Calculated properties

Crystal & Symmetry & Theory & Result \\
\hline
BaSr3Zn4In4 & Pm & PBEsol & conventional cell volume 315.0 Å³; number of atoms in the cell 12; volume per atom 26.25 Å³ \\
B4 Hg1 Se4 & P$\bar{3}$m1 & r²SCAN & conventional cell volume 164.6 Å³; number of formula units Z 1 \\
Au3 Ga3 S1 Se5 & Cm & rVV10 & conventional cell volume 616.0 Å³; number of atoms in the cell 24; volume per atom 25.67 Å³ \\
Al3 As3 In2 P2 & R3m & optB88-vdW & conventional cell volume (hexagonal axes) 742.9 Å³; number of formula units Z 3 \\
LiCa3La3Mg6Au8Te6 & P4/nmm & PBEsol & conventional cell volume (Z = 2) 1279 Å³ \\
Cr1 S3 Si1 & R$\bar{3}$ & PBE & conventional cell volume (hexagonal axes) 660.3 Å³; number of formula units Z 6; volume per atom 22.01 Å³ \\
As2 Ba1 Cu2 & I4/mmm & RPBE & conventional cell volume 219.9 Å³; number of atoms in the cell 10 \\
monoclinic sodium antimony disulfide & C2/c & r²SCAN+rVV10 & conventional cell volume (16 atoms) 378.4 Å³; volume per atom 23.65 Å³ \\